At the r2SCAN with spin–orbit coupling level, C₁₅H₁₁AgCl₃N₅O₃ (No. 2) shows a spin splitting of the valence band of 0.00 meV, a linear spin-splitting coefficient for holes of 0.00 eV Å, a conduction-band spin splitting of 0.00 meV and a conduction-band spin-splitting constant α of 0.00 eV Å. At the MGGAC level, As₂PdZr (100) (No. 129) (9.7 Å thick layer) shows a density of electronic states g(E) within roughly 0.2 eV on either side of the Fermi level of 0.483 states/eV per atom. According to r2SCAN+rVV10, orthorhombic Ca₃SiO(110)/hexagonal BN(0001) has a work of separation of 0.336 J m⁻², a shortest interatomic distance across the interface of 2.18 Å and a dipole-induced potential shift at the interface of 0.254 eV. At the r2SCAN+U level, Sr2CoScO5 (P21) shows a stiffness coefficient c44 of 57.8 GPa, a stiffness coefficient c55 of 62.2 GPa, a stiffness coefficient c66 of 45.9 GPa, a stiffness coefficient c15 of -1.8 GPa, a stiffness coefficient c25 of -0.4 GPa and a stiffness coefficient c35 of -2.9 GPa. At the r2SCAN meta-GGA level, Cr₃GaHfSe₈ (No. 160) shows a Pugh's ductility index (B/G) of 1.79, a longitudinal sound velocity of 4.09 km s⁻¹, a S-wave velocity V_S of 2.32 km s⁻¹, an average elastic wave velocity v_m of 2.58 km s⁻¹, a Debye characteristic temperature of 271 K and a minimal lattice thermal conductivity (k_min) of 0.61 W/(m·K). At the HSE06 hybrid DFT level, the Cl-Cl pair (Cl_S–Cl_S) in zinc-blende ZnS (remark: the host may rearrange around Cl_S–Cl_S(0)) shows a binding energy of the complex (isolated defects minus complex) for Cl_S (q = +1) + Cl_S (q = +1) + 2 e⁻ → (Cl_S-Cl_S) (q = 0) of 0.96 eV. According to r2SCAN+rVV10, (B₂O₃)₀.₅₀₄(SiO₂)₀.₄₉₆ glass (remark: a learned potential made the glass) has a Cahill-Pohl lower limit to the thermal conductivity at 300 K of 0.79 W/(m·K), a high-T Cahill-Watson-Pohl minimum thermal conductivity of 0.84 W/(m·K), a longitudinal sound speed c_L of 4.05 km s⁻¹ and a transverse sound velocity of 2.41 km s⁻¹. At the r2SCAN meta-GGA level, ScCu2Ge2 (I4/mmm) shows a free-carrier plasma frequency of 4.34 eV, an rms band velocity at the Fermi level of 7.44 ×10⁵ m/s, a resistivity–mean free path product (ρλ) of 20.1 ×10⁻¹⁶ Ω m², an ω_p,min of 3.83 eV, a largest principal plasma frequency of 4.57 eV and a product of resistivity and electron mean free path along the most favourable axis of 19.2 ×10⁻¹⁶ Ω m². According to r2SCAN+U, HfO₆TaV (No. 102) has an energy offset ΔE to the next same-spin valence band of 0.00 eV. At the r2SCAN meta-GGA level, Rh5InGa4 (P4/mmm) (remark: metallic, and in good metals electrons carry most of the heat) shows a Pugh's ductility index (B/G) of 2.44, a longitudinal sound velocity of 5.36 km s⁻¹, a S-wave velocity V_S of 2.76 km s⁻¹, an average elastic wave velocity v_m of 3.09 km s⁻¹, a Debye characteristic temperature of 380 K and a minimal lattice thermal conductivity (k_min) of 1.0 W/(m·K). According to r2SCAN with spin–orbit coupling, p-type carriers in rock-salt zinc monoxide has a peak τ-scaled power factor σS²/τ at 300 K of 120 ×10¹⁰ W/(m K² s), a peak τ-scaled power factor σS²/τ at 600 K of 210 ×10¹⁰ W/(m K² s) and a peak τ-scaled power factor σS²/τ at 900 K of 260 ×10¹⁰ W/(m K² s). At the HSE06 with spin–orbit coupling level, mobile electrons in wurtzite gallium(III) antimonide (No. 186) shows a highest power factor normalised by the relaxation time at 300 K with a Seebeck coefficient of magnitude no less than 100 microvolts per K of 2.8 ×10¹⁰ W/(m K² s) and a highest power factor normalised by the relaxation time at 600 K with a Seebeck coefficient of magnitude no less than 100 microvolts per K of 67 ×10¹⁰ W/(m K² s). At the r2SCAN+U+rVV10 level, Cl₇Cr₂K₃ (No. 139) shows an electronic density of states at the Fermi level N(E_F) of 0.16 per eV per atom. According to r2SCAN meta-GGA, Au₃Cr₂Pd₄ (No. 12) has a magnetization M of 0.0 μB per atom. At the HSE06 hybrid DFT level, IrO₆Rb₂Th (No. 225) shows a formation energy per atom of -1.9 eV/atom. According to r2SCAN meta-GGA, MgHg5Se4Te2 (P31m) has a maximum phonon frequency at Γ (simulation cell) of 254.2 cm-1. At the r2SCAN meta-GGA level, Ag₂Sn₃Sr₂ (No. 12) shows a width of the hyperbolic frequency range of 0.00 eV and a ⟨ε_2^inter⟩ (800–2500 nm) of 33. At the r2SCAN meta-GGA level, Ag substituting for Mg (Ag_Mg) (next to 2 Cu, 2 La and 8 Mg) in CuLaMg₄ (No. 189) (1/24 substitution) shows an a of 10.32 Å, a cell length c of 4.502 Å, an average distance from the dopant site to its 12 nearest neighbors of 3.079 Å and a per-atom volume change ΔV/V_0 of -0.866 %. At the r2SCAN+rVV10 level, Ag₂CuRbSe₂ (No. 58) shows a hull distance of 73 meV atom⁻¹, a crystal binding energy relative to isolated atoms of 3.24 eV/atom and a theoretical density of 5.69 g/cc. At the r2SCAN meta-GGA level, CaCuF₄ (No. 140) (at a temperature of 300 K) shows a phonon thermal conductivity in the a direction inside one 100 nm grain of 3.6 W/(m·K), a κ_L along b in a single 100 nm grain of 3.6 W/(m·K) and a phonon thermal conductivity in the c direction inside one 100 nm grain of 3.7 W/(m·K). According to HSE06 hybrid DFT, K₃O₁₂S₃Yb (No. 9) has a calculated smallest direct band-gap energy E_g,dir of 4.37 eV. According to HSE06 hybrid DFT, La₂STe (No. 160) (remark: doubtful: it includes the strain energy of another functional's geometry) has a formation energy per atom of -2.1 eV/atom. At the BLYP level, L12 Cu₃Pt shows an a of 3.803 Å. Experimentally, Cu3Pt (Pm-3m) has a = 3.717 Å (cubic). According to r2SCAN meta-GGA, AlZn₄ (No. 166) has a B_0 of 88 GPa. According to r2SCAN meta-GGA, AuFe₃O (No. 63) has a modulus of rigidity of 57.0 GPa, a modulus of elasticity of 153 GPa, a Poisson ratio of 0.34, a theoretical density of 10.1 g/cc, a B of 160 GPa and a universal anisotropy of 0.51. At the r2SCAN meta-GGA level, CdGe₂Sm₂ (No. 127) shows a mean atomic volume of 23 Å3/atom. According to r2SCAN meta-GGA, Ba₃Mo₂O₉ (No. 167) has an energy separation between the two highest valence bands of 0.01 eV. At the r2SCAN+U+rVV10 level, CuI₆Rb₂V (No. 5) shows a width of the fully spin-polarized energy window below the VBM of 0.08 eV and a width of the fully spin-polarized energy window above the CBM of 1.61 eV. At the r2SCAN+rVV10 level, C14H9ClN4O5S (P-1) shows a C 2p electron count per atom (filled states) of 2.5, a VBM-referenced center of mass of the occupied C 2p partial DOS of -5.38 eV, a H 1s electron count per atom (filled states) of 0.6, a VBM-referenced center of mass of the occupied H 1s partial DOS of -6.61 eV, an O 2p electron count per atom (filled states) of 4.4 and a VBM-referenced center of mass of the occupied O 2p partial DOS of -4.14 eV. At the r2SCAN+rVV10, against HSE06's band edges level, a Cd-on-Al antisite (Cd_Al) in AgAlCd₂Te₄ (No. 121) shows an acceptor charge transition level referenced to the VBM of 0.09 eV and a depth of the defect's deepest level from the nearer band edge of 0.09 eV. At the r2SCAN meta-GGA level, La2Pd4InSb3 (P-4m2) shows a modulus of the indium nuclear quadrupole coupling e²Qq/h of 216 MHz and a highest pure quadrupole resonance frequency of indium of 36.0 MHz. At the HSE06 hybrid DFT level, Cs2Hg3F8 (C2/m) shows a calculated band gap of 3.8 eV.